Compound; Symmetry; Case; Functional; Remark; Result
baddeleyite-type hafnium(IV) oxide; -; Cu_{i}–N_{O}; PBE0; -; "binding energy (positive if they attract) (N_O(+2) + Cu_i(+2) → N_O–Cu_i(+4)) -0.67 eV; binding energy (positive if they attract) (N_O(0) + Cu_i(+2) → N_O–Cu_i(+2)) 0.63 eV; binding energy (positive if they attract) (N_O(-1) + Cu_i(+2) → N_O–Cu_i(+1)) 0.63 eV; binding energy (positive if they attract) (N_O(-1) + Cu_i(+1) → N_O–Cu_i(0)) 0.83 eV"
2H-moly disulfide; -; v_{S}–Se_{S}; HSE06 hybrid DFT; -; binding energy (positive if they attract) (Se_S(0) + v_S(0) → Se_S–v_S(0)) 0.02 eV
elemental silicon (Si); -; N_{i}–N_{i}; HSE06 hybrid DFT; -; binding energy (positive if they attract) (N_i(0) + N_i(0) → N_i–N_i(0)) 4.00 eV
alpha-quartz silicon(IV) oxide; P3221; Na_{i}–Ga_{Si}; HSE06 hybrid DFT; "the host may rearrange around Ga_Si–Na_i(-2); Ga_Si–Na_i(-2) may not be converged; some electrons of Ga_Si–Na_i(-2) may be the host's own; the host may rearrange around Na_i(-1)"; binding energy (positive if they attract) (Fermi level at the conduction band's bottom) 0.52 eV